Simulation summary

When Nb2Ni4O9 [P-3c1] is calculated with Boltzmann equation in r²SCAN+U (remark: without scattering by spins), the r2SCAN+U Boltzmann-transport phonon thermal conductivity anisotropy factor (highest/lowest direction) at T = 300 K is 1.09, the r2SCAN+U BTE phonon thermal conductivity κph in the direction of poorest heat conduction at 300 K is 6.56 W/mK, the directionally averaged κL at 300 K (BTE, r2SCAN+U) is 6.95 W/mK and the κl,avg at T = 300 K and grain size d = 20 nm from r²SCAN+U is 2.75 W/mK.